We ran DFT-r2SCAN on Sc4Mg3Ru in P4/mmm, #123 and found that its mean Sc Bader volume is 16.2 Å3, its mean Mg Bader volume is 25.6 Å3 and its mean Ru Bader volume is 32.7 Å3.
We ran DFT-r2SCAN on Ba3Sr5 in Cmmm, #65 and found that its mean Ba Bader volume is 53.4 Å3 and its mean Sr Bader volume is 65.0 Å3.
We ran DFT-r2SCAN on AgHf2S4 in Fd-3m, #227 and found that its mean Ag Bader volume is 21.5 Å3, its mean Hf Bader volume is 12.9 Å3 and its mean S Bader volume is 25.8 Å3.
We ran DFT-r2SCAN on Y2Cu2B2CN in P4mm and found that its mean Y Bader volume is 13.2 Å3, its mean Cu Bader volume is 12.6 Å3, its mean B Bader volume is 7.7 Å3, its mean C Bader volume is 16.4 Å3 and its mean N Bader volume is 14.4 Å3.